We ran HSE06 with spin–orbit coupling on valence-band holes in Rb₂PtF₆ (P3̄m1) (remark: The holes are so heavy that they may hop rather than move in bands, which the calculation assumes) and found that its maximum power factor divided by relaxation time at room temperature is 2.6 ×10¹⁰ W/(m K² s), its maximum power factor divided by relaxation time at 600 K is 1.5 ×10¹⁰ W/(m K² s) and its maximum power factor divided by relaxation time at 900 K is 1.0 ×10¹⁰ W/(m K² s).
When valence-band holes in Zn₂InAsO₆ (C2/c) is calculated with HSE06 with spin–orbit coupling, the maximum power factor divided by relaxation time at room temperature is 18 ×10¹⁰ W/(m K² s), the maximum power factor divided by relaxation time at 600 K is 26 ×10¹⁰ W/(m K² s) and the maximum power factor divided by relaxation time at 900 K is 28 ×10¹⁰ W/(m K² s).
When electrons as charge carriers in ordered MgTe₀.₅Se₀.₅ (I4̄2d) is calculated with HSE06 with spin–orbit coupling, the maximum power factor divided by relaxation time at room temperature is 4.9 ×10¹⁰ W/(m K² s), the maximum power factor divided by relaxation time at 600 K is 16 ×10¹⁰ W/(m K² s) and the maximum power factor divided by relaxation time at 900 K is 31 ×10¹⁰ W/(m K² s).
When electrons as charge carriers in WSeS (P6̄m2) is calculated with HSE06 with spin–orbit coupling, the maximum power factor divided by relaxation time at room temperature is 8.8 ×10¹⁰ W/(m K² s), the maximum power factor divided by relaxation time at 600 K is 20 ×10¹⁰ W/(m K² s) and the maximum power factor divided by relaxation time at 900 K is 36 ×10¹⁰ W/(m K² s).